{"formula": "W8Ti2ZrHf", "sg": "P3m1, trigonal", "xc": "DFT (PBE)", "unit cell volume [Å³]": 216.1, "number of formula units Z": 1}
{"formula": "CuBa2F6", "sg": "Cmce, orthorhombic", "xc": "r²SCAN+U+rVV10", "conventional cell volume (36 atoms) [Å³]": 533.2}
{"formula": "ScAgNa2Cl6", "sg": "R-3, rhombohedral", "xc": "MACE-MPA-0 (machine-learned potential)", "unit-cell volume (hexagonal axes) [Å³]": 766.8, "number of atoms in the cell": 30}
{"formula": "C6H3F3", "sg": "C2/c", "xc": "r²SCAN+D3(BJ)", "unit cell volume (48 atoms) [Å³]": 515.6}
{"formula": "GeV3OS4", "sg": "P2, monoclinic", "xc": "r²SCAN+rVV10", "cell volume V (18 atoms) [Å³]": 291.1}
{"formula": "HfAl2SrO6", "sg": "R32, rhombohedral", "xc": "MACE-MPA-0 (machine-learned potential)", "unit cell volume (hexagonal axes) [Å³]": 315.2, "number of atoms in the cell": 30, "volume per atom [Å³]": 10.51}
{"formula": "Al2B3N3As2", "sg": "R3m, rhombohedral", "xc": "vdW-DF2", "unit cell volume (hexagonal axes, 30 atoms) [Å³]": 367.2}
{"formula": "TiZnCu2S4", "sg": "I-4, tetragonal", "xc": "DFT (r2SCAN)", "cell volume [Å³]": 301.4, "number of atoms in the cell": 16}
{"formula": "KVO2(SeO4)·3H2O", "sg": "P21, monoclinic", "xc": "DFT (r2SCAN)", "volume of the unit cell [Å³]": 395.6, "number of formula units Z": 2, "volume per atom [Å³]": 10.99}
{"formula": "Ta4AsP3", "sg": "Cm, monoclinic", "xc": "DFT (PBE)", "unit cell volume [Å³]": 261.0, "number of atoms in the cell": 16}
{"formula": "PbRa3", "sg": "P63/mmc, hexagonal", "xc": "DFT (PBE)", "unit-cell volume [Å³]": 407.8, "number of atoms in the cell": 8}
{"formula": "ZrNiSi2", "sg": "Pmn21", "xc": "BEEF-vdW", "unit cell volume (Z = 2) [Å³]": 115.8}